Calculations on ScCuGa2 (space group Cmcm, no. 63) with DFT-r2SCAN yield an occupation n_4p per Ga atom of 2.5 and an occupied Ga 4p band center relative to the Fermi level of -3.43 eV.
Calculations on Pd2Au5Ga (space group Pbam, no. 55) with DFT-r2SCAN yield an occupation n_4p per Ga atom of 2.2 and an occupied Ga 4p band center relative to the Fermi level of -4.31 eV.
With DFT-r2SCAN, we obtain for Ba4Zn3Ga2 (space group C2/m, no. 12) an occupation n_5p per Ba atom of 6.0, an occupied Ba 5p band center relative to the Fermi level of -14.28 eV, an occupation n_3d per Zn atom of 10, an occupied Zn 3d band center relative to the Fermi level of -7.20 eV, an occupation n_4s per Ga atom of 1.6 and an occupied Ga 4s band center relative to the Fermi level of -5.87 eV.
With DFT-r2SCAN, we obtain for Sc7Rh2Te2 (space group Imm2, no. 44) an occupation n_3d per Sc atom of 1.8, an occupied Sc 3d band center relative to the Fermi level of -1.74 eV, an occupation n_4d per Rh atom of 8.4, an occupied Rh 4d band center relative to the Fermi level of -2.81 eV, an occupation n_5s per Te atom of 1.7 and an occupied Te 5s band center relative to the Fermi level of -12.50 eV.
Calculations on V2AuGa (space group P4/mmm, no. 123) with DFT-r2SCAN yield an occupation n_3d per V atom of 3.9, an occupied V 3d band center relative to the Fermi level of -1.49 eV, an occupation n_5d per Au atom of 9.5, an occupied Au 5d band center relative to the Fermi level of -5.52 eV, an occupation n_4s per Ga atom of 1.3 and an occupied Ga 4s band center relative to the Fermi level of -7.16 eV.
Calculations on TlAg2InSe4 (space group I-4, no. 82) with r²SCAN+rVV10 yield an occupation n_6s per Tl atom of 1.3, an occupied Tl 6s band center relative to the Fermi level of -6.68 eV, an occupation n_6p per Tl atom of 1.5, an occupation n_4d per Ag atom of 9.8, an occupied Ag 4d band center relative to the Fermi level of -3.39 eV and an occupation n_5s per In atom of 1.0.
Calculations on BaAgIn (space group C2/m, no. 12) with DFT-r2SCAN yield an occupation n_5p per In atom of 2.7 and an occupied In 5p band center relative to the Fermi level of -1.74 eV.
With DFT-r2SCAN, we obtain for CoNi4Zn (space group P4/mmm, no. 123) an occupation n_3d per Co atom of 7.7, an occupied Co 3d band center relative to the Fermi level of -2.91 eV, an occupation n_3d per Ni atom of 8.9, an occupied Ni 3d band center relative to the Fermi level of -2.11 eV, an occupation n_3d per Zn atom of 10 and an occupied Zn 3d band center relative to the Fermi level of -7.59 eV.
With DFT-r2SCAN, we obtain for ScTaFeRu (space group F-43m, no. 216) an occupation n_3d per Sc atom of 1.9, an occupied Sc 3d band center relative to the Fermi level of -2.46 eV, an occupation n_5d per Ta atom of 3.9, an occupied Ta 5d band center relative to the Fermi level of -2.75 eV, an occupation n_3d per Fe atom of 6.9 and an occupied Fe 3d band center relative to the Fermi level of -1.63 eV.
With DFT-r2SCAN, we obtain for α-CuGaO2 an occupation n_3d per Cu atom of 9.6, a DOS-weighted average of E − E_VBM over occupied Cu 3d states of -1.58 eV, an occupation n_4s per Ga atom of 0.5, a DOS-weighted average of E − E_VBM over occupied Ga 4s states of -7.71 eV, an occupation n_4p per Ga atom of 0.7 and a DOS-weighted average of E − E_VBM over occupied Ga 4p states of -5.66 eV.
Calculations on C9H11NOS (space group P-1) with r²SCAN+rVV10 yield an occupation n_2p per C atom of 2.8, a DOS-weighted average of E − E_VBM over occupied C 2p states of -4.89 eV, an occupation n_1s per H atom of 0.6, a DOS-weighted average of E − E_VBM over occupied H 1s states of -5.54 eV, an occupation n_2p per O atom of 4.0 and a DOS-weighted average of E − E_VBM over occupied O 2p states of -5.20 eV.
Calculations on Sc6Mn2Ga (space group Immm, no. 71) with DFT-r2SCAN yield an occupation n_3d per Sc atom of 1.9, an occupied Sc 3d band center relative to the Fermi level of -1.25 eV, an occupation n_3d per Mn atom of 5.8, an occupied Mn 3d band center relative to the Fermi level of -2.46 eV, an occupation n_4s per Ga atom of 1.3 and an occupied Ga 4s band center relative to the Fermi level of -6.37 eV.